- A-La2O3, N–Y defect pair (N_O–Y_La): HSE06 (remark: the host may rearrange around N_O–Y_La(+5); N_O–Y_La(+5) may not be converged; the host may rearrange around N_O(+5); N_O(+5) may not be converged) pairing energy for N_O⁵⁺ + Y_La⁰ ⇌ (N_O–Y_La)⁵⁺ (positive means attraction) 0.66 eV
- β-Si3N4 (space group P63/m), Ge on Si's site next to Ti on Si's site: PBE0 pairing energy for Ge_Si⁰ + Ti_Si⁰ ⇌ (Ge_Si–Ti_Si)⁰ (positive means attraction) -0.02 eV, pairing energy for Ge_Si⁰ + Ti_Si⁻ ⇌ (Ge_Si–Ti_Si)⁻ (positive means attraction) -0.05 eV
- wurtzite ZnO, Cu–H defect pair (Cu_Zn–H_i): PBE0 pairing energy for Cu_Zn⁰ + H_i⁺ ⇌ (Cu_Zn–H_i)⁺ (positive means attraction) 0.46 eV
- InGaZnO4 (space group P2/m), Li on Zn's site next to a vacancy of Zn, an ordered alloy: HSE06 (remark: the host may rearrange around Li_Zn–v_Zn(0); the host may rearrange around v_Zn(+1); a lower state of v_Zn(+1) may be missing) pairing energy for E_F at the VBM (positive means attraction) -0.08 eV
- 2H-WS2 (space group P6_3/mmc, hexagonal), C–O defect pair (C_S–O_S): HSE06 pairing energy for C_S²⁻ + O_S⁰ ⇌ (C_S–O_S)²⁻ (positive means attraction) -0.07 eV
- bixbyite In2O3 (space group Ia-3), C on O's site next to W on In's site: HSE06 (remark: C_O–W_In(+5) has rearranged away from the named sites; the host may rearrange around C_O–W_In(+5); C_O–W_In(+5) may not be converged; a level of C_O–W_In may be missing) pairing energy for C_O²⁺ + W_In³⁺ ⇌ (C_O–W_In)⁵⁺ (positive means attraction) -1.59 eV
- wurtzite GaN (space group P6_3mc, hexagonal), Mn–vacancy defect pair (Mn_Ga–V_N): r2SCAN pairing energy for Mn_Ga²⁺ + V_N⁺ ⇌ (Mn_Ga–V_N)³⁺ (positive means attraction) -0.65 eV, pairing energy for Mn_Ga⁺ + V_N⁺ ⇌ (Mn_Ga–V_N)²⁺ (positive means attraction) -0.13 eV, pairing energy for Mn_Ga⁰ + V_N⁺ ⇌ (Mn_Ga–V_N)⁺ (positive means attraction) 0.53 eV, pairing energy for Mn_Ga⁻ + V_N⁺ ⇌ (Mn_Ga–V_N)⁰ (positive means attraction) 1.35 eV, pairing energy for Mn_Ga⁻ + V_N⁰ ⇌ (Mn_Ga–V_N)⁻ (positive means attraction) 1.46 eV
- α-Al2O3 (space group R-3c, rhombohedral), Si–H defect pair (Si_Al–H_i): HSE06 pairing energy for Si_Al⁺ + H_i⁺ ⇌ (Si_Al–H_i)²⁺ (positive means attraction) -0.37 eV, pairing energy for Si_Al⁺ + H_i⁻ ⇌ (Si_Al–H_i)⁰ (positive means attraction) 0.54 eV, pairing energy for Si_Al⁰ + H_i⁻ ⇌ (Si_Al–H_i)⁻ (positive means attraction) 1.74 eV
- anatase TiO2 (space group I41/amd), Mg on Ti's site next to N on O's site: HSE06 (remark: Mg_Ti–N_O(+5) has rearranged away from the named sites; Mg_Ti–N_O(+5) may not be converged; the host may rearrange around N_O(+7); N_O(+7) may not be converged) pairing energy for Mg_Ti²⁻ + N_O⁷⁺ ⇌ (Mg_Ti–N_O)⁵⁺ (positive means attraction) 2.68 eV
- β-Ga2O3 (space group C2/m), C on O's site next to a vacancy of O: r2SCAN (remark: C_O–v_O(+6) may not be converged; the host may rearrange around C_O–v_O(+6)) pairing energy for C_O⁴⁺ + V_O²⁺ ⇌ (C_O–V_O)⁶⁺ (positive means attraction) -2.01 eV
- diamond cubic Si (space group Fd-3m), Pt on Si's site next to Sb on Si's site: r2SCAN pairing energy for Pt_Si⁰ + Sb_Si⁺ ⇌ (Pt_Si–Sb_Si)⁺ (positive means attraction) 0.17 eV, pairing energy for Pt_Si⁻ + Sb_Si⁺ ⇌ (Pt_Si–Sb_Si)⁰ (positive means attraction) 0.39 eV
- argutite (GeO2), F–vacancy defect pair (F_O–V_Ge): HSE06 (remark: F_O–v_Ge can rearrange into a lower defect; v_Ge can rearrange into a lower defect) pairing energy for F_O⁺ + V_Ge³⁻ ⇌ (F_O–V_Ge)²⁻ (positive means attraction) 2.46 eV
- zinc blende GaP (space group F-43m, cubic), Cd–Te defect pair (Cd_Ga–Te_P): r2SCAN pairing energy for Cd_Ga⁻ + Te_P⁺ ⇌ (Cd_Ga–Te_P)⁰ (positive means attraction) 0.48 eV
- α-quartz SiO2 (space group P3_221, trigonal), Al–N defect pair (Al_Si–N_O): HSE06 (remark: the host may rearrange around Al_Si–N_O(+2)) pairing energy for Al_Si⁺ + N_O⁺ ⇌ (Al_Si–N_O)²⁺ (positive means attraction) 2.26 eV
- monoclinic HfO2, S–N defect pair (S_O–N_i): HSE06 (remark: S_O–N_i(+6) may not be converged; S_O–N_i can rearrange into a lower defect; N_i can rearrange into a lower defect; a level of S_O–N_i may be missing) pairing energy for S_O⁴⁺ + N_i²⁺ ⇌ (S_O–N_i)⁶⁺ (positive means attraction) -0.93 eV
- baddeleyite (ZrO2), Ga–Si defect pair (Ga_Zr–Si_Zr): PBE0 (remark: the host may rearrange around Ga_Zr–Si_Zr(+1); a level of Ga_Zr–Si_Zr may be missing) pairing energy for Ga_Zr⁰ + Si_Zr⁺ ⇌ (Ga_Zr–Si_Zr)⁺ (positive means attraction) 0.81 eV
- ZrHfO4 (space group Pc, monoclinic), Al–Ga defect pair (Al_Zr–Ga_Hf), ordered alloy: HSE06 (remark: the host may rearrange around Al_Zr–Ga_Hf(0)) pairing energy for neutral pair from neutral constituents (positive means attraction) 1.05 eV
- cubic ZnTe, N–vacancy defect pair (N_Te–V_Te): r2SCAN (remark: the host may rearrange around N_Te–v_Te(-1); N_Te–v_Te can rearrange into a lower defect; v_Te can rearrange into a lower defect) pairing energy for N_Te⁻ + V_Te⁰ ⇌ (N_Te–V_Te)⁻ (positive means attraction) 0.34 eV
- 4H-SiC, B–Ge defect pair (B_Si–Ge_Si): HSE06 pairing energy for E_F at the VBM (positive means attraction) 0.07 eV, pairing energy for E_F at midgap (positive means attraction) 0.05 eV, pairing energy for E_F at the CBM (positive means attraction) 0.05 eV, pairing energy for neutral pair from neutral constituents (positive means attraction) 0.07 eV
- zinc blende InP (space group F-43m, cubic), C–Sn defect pair (C_P–Sn_In): HSE06 pairing energy for C_P⁻ + Sn_In⁺ ⇌ (C_P–Sn_In)⁰ (positive means attraction) 0.47 eV
- hexagonal BN, Al–Al defect pair (Al_B–Al_B): HSE06 pairing energy for E_F at the VBM (positive means attraction) 0.73 eV
- wurtzite AlN (space group P6_3mc, hexagonal), Ca–vacancy defect pair (Ca_Al–V_N): PBE0 pairing energy for Ca_Al⁰ + V_N²⁺ ⇌ (Ca_Al–V_N)²⁺ (positive means attraction) 2.98 eV, pairing energy for Ca_Al⁰ + V_N⁺ ⇌ (Ca_Al–V_N)⁺ (positive means attraction) 2.39 eV, pairing energy for Ca_Al⁻ + V_N⁺ ⇌ (Ca_Al–V_N)⁰ (positive means attraction) 1.65 eV, pairing energy for Ca_Al⁻ + V_N⁰ ⇌ (Ca_Al–V_N)⁻ (positive means attraction) 1.28 eV, pairing energy for Ca_Al⁻ + V_N⁻ ⇌ (Ca_Al–V_N)²⁻ (positive means attraction) 0.83 eV
- alpha-CaF2, La–vacancy defect pair (La_Ca–V_F): r2SCAN (remark: La_Ca–v_F(+2) is lower with its parts further apart) pairing energy for La_Ca⁺ + V_F⁺ ⇌ (La_Ca–V_F)²⁺ (positive means attraction) -0.89 eV
- zinc-blende AlAs (space group F-43m), Si on Al's site next to Te on As's site: HSE06 pairing energy for Si_Al⁺ + Te_As⁺ ⇌ (Si_Al–Te_As)²⁺ (positive means attraction) -0.57 eV, pairing energy for Si_Al⁺ + Te_As⁺ + 2 e⁻ ⇌ (Si_Al–Te_As)⁰ (positive means attraction) 1.02 eV